Calculated properties

1. CoPd3Al6 [P3m1]: DFT-r2SCAN second-order elastic constant C<sub>11</sub> 234 GPa, second-order elastic constant C<sub>12</sub> 99.2 GPa, second-order elastic constant C<sub>13</sub> 88.3 GPa, second-order elastic constant C<sub>33</sub> 274 GPa, second-order elastic constant C<sub>44</sub> 75.6 GPa, second-order elastic constant C<sub>14</sub> 6.4 GPa
2. monoclinic sodium azide [#12]: DFT-r2SCAN second-order elastic constant C<sub>11</sub> 46.9 GPa, second-order elastic constant C<sub>12</sub> 12.7 GPa, second-order elastic constant C<sub>13</sub> 26.0 GPa, second-order elastic constant C<sub>22</sub> 36.3 GPa, second-order elastic constant C<sub>23</sub> 17.3 GPa, second-order elastic constant C<sub>33</sub> 92.9 GPa
3. hexagonal Zr<sub>6</sub>IrGe<sub>2</sub> [#189]: DFT-r2SCAN interband ε<sub>2</sub> at 0.5 eV 82, interband ε<sub>2</sub> at 0.75 eV 51, interband ε<sub>2</sub> at 1 eV 32, interband ε<sub>2</sub> at 1.25 eV 26, interband ε<sub>2</sub> at 1.5 eV 30, interband ε<sub>2</sub> at 2 eV 19
4. Sr2PbB3P3O15 [C2], +1% uniaxial strain along [100]: HSEsol calculated electronic band gap 6.5 eV
5. Cr5Rh [P4/mmm]: DFT-r2SCAN (remark: doubtful) volume 13 Å³ per atom
6. orthorhombic Cu<sub>10</sub>Au<sub>2</sub>In<sub>3</sub>Bi [#47]: MACE-MPA-0 (machine-learned potential) VRH shear modulus G 27.37 GPa, aggregate Young's modulus Y (VRH) 75.11 GPa, Poisson's ratio (Voigt–Reuss–Hill average) 0.372, aggregate compressional wave velocity V<sub>P</sub> 3.584 km s⁻¹, transverse sound velocity v<sub>t</sub> of the polycrystalline aggregate 1.616 km s⁻¹, Θ<sub>D</sub> (elastic) 216.8 K
7. Mg2CdO3 [P-3m1], (10-11) surface, ending in half a plane of Cd over O, from the bulk band edges: DFT-r2SCAN conduction band minimum below the vacuum level 2.4 eV
8. orthorhombic Na<sub>5</sub>CaH<sub>7</sub> [#63]: DFT-r2SCAN electron DOS effective mass 1.0 m₀, N<sub>c</sub> at 300 K 2.5e+19 per cm³, energy distance from the lowest conduction band to the next 0.00 eV, effective mass of holes 3.2 m₀, hole DOS effective mass 8.2 m₀, valence band effective density of states N<sub>v</sub> at 300 K 5.9e+20 per cm³
9. rhombohedral TiMoC<sub>2</sub> [#160]: DFT-r2SCAN second-order elastic constant C<sub>11</sub> 581 GPa, second-order elastic constant C<sub>12</sub> 159 GPa, second-order elastic constant C<sub>13</sub> 157 GPa, second-order elastic constant C<sub>33</sub> 688 GPa, second-order elastic constant C<sub>44</sub> 214 GPa, second-order elastic constant C<sub>14</sub> -5.4 GPa
10. film of tetragonal titanium aluminide (110) on hexagonal lanthanum bromide (10-11): r2SCAN+rVV10 (remark: this method failed a lab check: work of separation) work of separation 0.60 J m-2
11. trigonal Li<sub>3</sub>YBi<sub>2</sub> [#164]: DFT-r2SCAN small-sphere absorption in water over the 400–700 nm range 10 μm²/μm³, small-sphere absorption in water over the 700–1350 nm range 1.6 μm²/μm³
12. tetragonal FeRh<sub>2</sub>Ir<sub>5</sub> [#139]: DFT-r2SCAN bulk elastic modulus 318 GPa
13. hexagonal AgCuCr<sub>2</sub>O<sub>4</sub> [#187]: r2SCAN+U shifted to the HSE06 gap direct absorption onset at α = 1 μm⁻¹ 2.94 eV, calculated optical absorption onset relative to E<sub>g</sub> 0.22 eV, direct absorption onset at α = 10 μm⁻¹ 3.67 eV, linear absorption coefficient (direct transitions, 589 nm) 0.00 per μm, ideal PCE at 0.5 μm absorber thickness (direct transitions only) 3.9 %
14. orthorhombic MgV<sub>4</sub>O<sub>10</sub> [#25]: r2SCAN+U shifted to the HSE06 gap refractive index along the a axis at 589 nm 2.29, b-axis refractive index at 589 nm 2.38, refractive index n<sub>c</sub> at 589 nm 2.26
15. monoclinic BaVO<sub>2</sub>(PO<sub>4</sub>) [#14], free holes: HSE06+SOC (S²σ/τ)_max at T = 300 K 4.4 ×10¹⁰ W/(m K² s), (S²σ/τ)_max at T = 600 K 5.7 ×10¹⁰ W/(m K² s), (S²σ/τ)_max at T = 900 K 6.6 ×10¹⁰ W/(m K² s)
16. monoclinic Ir<sub>2</sub>B<sub>3</sub> [#12]: DFT-r2SCAN second-order elastic constant C<sub>11</sub> 407 GPa, second-order elastic constant C<sub>12</sub> 154 GPa, second-order elastic constant C<sub>13</sub> 174 GPa, second-order elastic constant C<sub>22</sub> 343 GPa, second-order elastic constant C<sub>23</sub> 223 GPa, second-order elastic constant C<sub>33</sub> 334 GPa
17. rhombohedral Mg<sub>2</sub>Al<sub>17</sub> [#166]: DFT-r2SCAN (remark: without LO-TO splitting) highest optical phonon frequency at Γ 438 1/cm
18. triclinic SnPO<sub>3</sub>Cl<sub>3</sub> [#2]: DFT-r2SCAN shear elastic modulus 5 GPa, Young's modulus of elasticity 11 GPa
19. ErPO4 [I41/amd]: DFT-r2SCAN α<sub>h</sub> 5.47, polaron binding energy E<sub>p</sub> (holes) 406 meV, average LO phonon energy 67 meV
20. tetragonal Sc<sub>2</sub>NiPdC [#123]: DFT-r2SCAN free-carrier plasma energy without interband screening 3.41 eV, smallest principal Drude plasma energy ħω_p 3.11 eV, lowest plasmon energy ħω_pl 8.19 eV, quasi-static Q<sub>LSPR</sub> (−ε<sub>1</sub>/ε<sub>2</sub>) at 633 nm 0.07, fraction of incident sunlight absorbed by an opaque specimen 45 %, visible transmittance T<sub>vis</sub> at a film thickness of 10 nm 32 %
21. monoclinic Ni(VO)<sub>2</sub>(PO<sub>4</sub>)<sub>2</sub> [#14]: DFT-HSE06 calculated electronic band gap 3.3 eV
22. AgScSe2 [P-3m1]: perturbation theory (r2SCAN) optical dielectric constant (AMSET input) 10.2
23. hexagonal Co<sub>7</sub>B<sub>3</sub> [#186]: DFT-r2SCAN bulk elastic modulus 252 GPa
24. hexagonal KAlPH [#186]: DFT-r2SCAN splitting of the top two valence bands 0.00 eV